DFT results

According to LDA, B2 YMg in Pm-3m, No. 221 has a volume of the conventional unit cell (2 atoms) of 50.79 Å³. At the PET-OMAD-S (machine-learned potential) level, tetragonal Mg2TeSe in P-4m2, No. 115 shows a volume of the conventional unit cell of 118.4 Å³ and a number of atoms in the cell of 4. At the MACE-MPA-0 (machine-learned potential) level, monoclinic Zn2SnMgO4 in Cm, No. 8 shows a volume of the conventional unit cell (16 atoms) of 219.9 Å³. According to rVV10, trigonal GeBiSb3Te7 in P3m1, No. 156 has a volume of the conventional unit cell (Z = 1) of 402.3 Å³. At the MACE-MPA-0 (machine-learned potential) level, B3 MgSe shows a volume of the conventional unit cell of 216.7 Å³ and a number of atoms in the cell of 8. According to r²SCAN, tetragonal PbHg2Y in P4/mmm, No. 123 has a volume of the conventional unit cell of 99.76 Å³ and a number of formula units Z of 1. At the r²SCAN+U level, triclinic TaMnO4 in P-1, No. 2 shows a volume of the conventional unit cell (Z = 2) of 132.7 Å³. At the r²SCANh level, tetragonal GaCu2BS4 in I-4, No. 82 shows a volume of the conventional unit cell of 260.2 Å³ and a number of atoms in the cell of 16. According to HSE, tetragonal BiSnBa2 in P4/mmm, No. 123 has a volume of the conventional unit cell of 150.3 Å³ and a number of atoms in the cell of 4. According to optB88-vdW, Sn4ZrS4Se6 in P3m1 has a volume of the conventional unit cell (15 atoms) of 385.2 Å³. At the GGA-PBEsol level, tetragonal Ga4Ag5 in I4/mmm, No. 139 shows a volume of the conventional unit cell (18 atoms) of 303.3 Å³. At the r²SCAN+rVV10 level, pilsenite (Bi4Te3) shows a volume of the conventional unit cell (hexagonal axes) of 727.4 Å³ and a number of atoms in the cell of 21. At the PET-MAD-S 1.6 (machine-learned potential) level, AlBF4 in I-42m shows a volume of the conventional unit cell of 171.6 Å³ and a number of formula units Z of 2. At the r²SCAN level, hexagonal TaSiC2 in P63mc, No. 186 shows a volume of the conventional unit cell of 98.16 Å³ and a number of atoms in the cell of 8. According to r²SCAN, tetragonal Cu3RuSr2Ge4 in P-4m2, No. 115 has a volume of the conventional unit cell of 185.1 Å³ and a number of formula units Z of 1. At the PET-OMat-S (machine-learned potential) level, monoclinic Al4PAs2Sb in Cm, No. 8 shows a volume of the conventional unit cell of 389.8 Å³ and a number of formula units Z of 2. According to r²SCAN, orthorhombic B4O3N2 in Imm2, No. 44 has a volume of the conventional unit cell (Z = 2) of 117.0 Å³. At the PET-OMat-S (machine-learned potential) level, monoclinic ZrZnCu2Se4 in C2, No. 5 shows a volume of the conventional unit cell (Z = 2) of 378.1 Å³. According to r²SCAN, NaCl-type YSe has a volume of the conventional unit cell of 191.0 Å³, a number of formula units Z of 4 and a volume per atom of 23.88 Å³. According to r²SCAN, Sc6In2O in Fm-3m has a volume of the conventional unit cell of 724.3 Å³, a number of atoms in the cell of 36 and a volume per atom of 20.12 Å³. At the r²SCAN+rVV10 level, monoclinic Sc2AgNaO4 in P2/m, No. 10 shows a volume of the conventional unit cell (Z = 1) of 95.76 Å³. At the r²SCAN level, cubic Li3NaI4 in Pm-3m, No. 221 shows a volume of the conventional unit cell of 231.8 Å³, a number of atoms in the cell of 8 and a volume per atom of 28.98 Å³. According to SevenNet-l3i5 (machine-learned potential), tetragonal GaTlTe2 in I4/mcm, No. 140 has a volume of the conventional unit cell (Z = 4) of 517.8 Å³ and a volume per atom of 32.36 Å³. At the SCAN level, hcp Hf in P63/mmc, No. 194 shows a volume of the conventional unit cell (2 atoms) of 43.37 Å³ and a volume per atom of 21.68 Å³. According to r²SCAN, tetragonal Ga2ZnTa in P4/mmm, No. 123 has a volume of the conventional unit cell of 61.12 Å³ and a number of atoms in the cell of 4. According to r²SCAN+U+rVV10, rhombohedral WFeO3F3 in R3, No. 146 has a volume of the conventional unit cell (hexagonal axes, Z = 3) of 304.3 Å³. According to PET-OMat-S (machine-learned potential), MnCo3Pt2Ni2 in P-4m2 has a volume of the conventional unit cell of 99.39 Å³ and a number of formula units Z of 1. At the r²SCAN+rVV10 level, cubic SmLiCs2Br6 in Fm-3m, No. 225 shows a volume of the conventional unit cell of 1349 Å³ and a number of atoms in the cell of 40. At the GGA-PBEsol level, orthorhombic In2ScSe4 in Imma, No. 74 shows a volume of the conventional unit cell (28 atoms) of 740.0 Å³. At the rSCAN level, monoclinic Ga4P3N in Cm, No. 8 shows a volume of the conventional unit cell of 289.5 Å³ and a number of atoms in the cell of 16. At the GGA-PBEsol level, GaN shows a volume of the conventional unit cell (Z = 2) of 45.40 Å³. At the r²SCAN level, hexagonal ZrNbN2 in P-6m2, No. 187 shows a volume of the conventional unit cell (4 atoms) of 45.71 Å³.